Calculations on In₂P₄SnZn in I-4 with DFT (r2SCAN) yield a total magnetic moment per formula unit of 0.00 μB. With DFT-LDA, we obtain for Mn₂Ni₄PdPt in Pmmm (remark: another spin order may be lower) a total magnetic moment of 8.80 μB per formula unit. With hybrid DFT (HSE06), we obtain for KNaSmNbO5 in P4/nmm (remark: 4f moments left out) a magnetic moment per formula unit of 0.00 μB. With r2SCAN+rVV10, we obtain for Rb2GeAs2 in Ibam a total spin moment of 0.00 μB/formula unit. Calculations on U2Ir2Tl in P4/mbm with EV93 (remark: another spin order may be lower) yield a net moment of 3.09 μB/formula unit. Calculations on F₅K₂Mo in P4/mmm with DFT (PBEsol) (remark: not the ground state; doubtful: two programs disagree under PBEsol) yield a net magnetisation of 3.00 μB per formula unit. Calculations on BiCoGaO6 in P42nm with r2SCAN+U+rVV10 yield a magnetic moment of 0.00 μB per formula unit. Calculations on N₅Nb₂ScZn in P2/m with DFT (r2SCAN) yield a net magnetic moment of 0.00 μB/formula unit.